Within SevenNet-l3i5 (machine-learned potential), CsK₂AsO₄ (space group I4̄2m) is found to have a volume of 21 Å^3/atom.
Na4PbPd3O8 (space group C2/m) was studied in r2SCAN, where its volume equals 13 Å^3/atom.
Within r²SCAN+rVV10, NiVSe₃ (space group Ama2) is found to have a volume of 21 Å^3/atom.
K₂NdAcTe₄ (space group P2/m) was studied in r²SCAN+rVV10, where its volume equals 39 Å^3/atom.
Within r2SCAN, Tb₄CuAl₁₂ (space group Im3̄m) is found to have a volume of 19 Å^3/atom.
Ho₆Cu₁₆Al₇ (space group Fm3̄m) was studied in r2SCAN, where its volume equals 16 Å^3/atom.
Within r²SCAN+U, La₂Ni₂O₅ (space group C2/c) is found to have a volume of 13 Å^3/atom.
Zr₄NbNi₄P₄ (space group I4/m) was studied in r2SCAN, where its volume equals 14 Å^3/atom.
ScAuTe₂ (space group R3̄m) was studied in PBEsol, where its volume equals 25 Å^3/atom.
Within PET-OMAD-S (machine-learned potential), MgPd₅Al₄ (space group P4/mmm) (-1% equibiaxial strain in (100)) is found to have a volume of 14 Å^3/atom.
V₂SiMoC₄ (space group P3m1) (-1.5% equibiaxial strain in (0001)) was studied in PBEsol, where its volume equals 11 Å^3/atom.
Within r²SCAN+U, BiCrO₄ (space group Cmmm) is found to have a volume of 12 Å^3/atom.